First-principles data

With r²SCAN, we obtain for LaMg3Zn (space group #11) an ε2^inter(0.5 eV) of 105, an ε2^inter(0.75 eV) of 72, an ε2^inter(1 eV) of 50, an ε2^inter(1.25 eV) of 35, an ε2^inter(1.5 eV) of 29 and an ε2^inter(2 eV) of 20.
With r²SCAN, we obtain for AuGa2Ir2 (space group #127) an ε2^inter(0.5 eV) of 55, an ε2^inter(0.75 eV) of 52, an ε2^inter(1 eV) of 32, an ε2^inter(1.25 eV) of 27, an ε2^inter(1.5 eV) of 24 and an ε2^inter(2 eV) of 20.
Calculations on AlCaCuZn (space group #160) with r²SCAN yield an ε2^inter(3 eV) of 6.2 and an ε2^inter(5 eV) of 5.8.
With r²SCAN, we obtain for ScPd5Zn2 (space group I4/mmm) an ε2^inter(3 eV) of 14 and an ε2^inter(5 eV) of 6.2.
Calculations on RhSnY (space group #62) with r²SCAN yield an ε2^inter(3 eV) of 10 and an ε2^inter(5 eV) of 7.9.
Calculations on MoPtV2 (space group #123) with r²SCAN yield an ε2^inter(0.5 eV) of 119, an ε2^inter(0.75 eV) of 66, an ε2^inter(1 eV) of 45, an ε2^inter(1.25 eV) of 63, an ε2^inter(1.5 eV) of 51 and an ε2^inter(2 eV) of 34.
Calculations on MnRu2Ti (space group #225) with r²SCAN yield an ε2^inter(3 eV) of 28 and an ε2^inter(5 eV) of 11.
With r²SCAN, we obtain for Hf2Zr3TiN6 (space group C2/m) an ε2^inter(3 eV) of 1.6 and an ε2^inter(5 eV) of 4.2.
With r²SCAN, we obtain for AsCrNdO (space group #129) an ε2^inter(0.5 eV) of 10, an ε2^inter(0.75 eV) of 18, an ε2^inter(1 eV) of 9.5, an ε2^inter(1.25 eV) of 1.9, an ε2^inter(1.5 eV) of 1.9 and an ε2^inter(2 eV) of 5.0.
With r²SCAN, we obtain for La3Ni2Si4 (space group #12) an ε2^inter(0.5 eV) of 57, an ε2^inter(0.75 eV) of 43, an ε2^inter(1 eV) of 29, an ε2^inter(1.25 eV) of 22, an ε2^inter(1.5 eV) of 19 and an ε2^inter(2 eV) of 16.
Calculations on Au2InRh (space group #119) with r²SCAN yield an ε2^inter(3 eV) of 15 and an ε2^inter(5 eV) of 7.7.
With r²SCAN, we obtain for Nb2PdPt6 (space group #12) an ε2^inter(3 eV) of 27 and an ε2^inter(5 eV) of 8.7.